Simulation summary

## Ta3C in R-3m, #166
r²SCAN results
magnetic moment: 0.00 μB per formula unit

## Ba3Sr3Ag2Au in P-62m, #189
r²SCAN results
magnetic moment: 1.21 μB per formula unit

## CaIn2SbAs in P-3m1, #164
HSE06+D3 results
magnetic moment: 0.00 μB per formula unit

## MnBe2 in P6_3/mmc, #194
r²SCAN results
magnetic moment: 0.00 μB per formula unit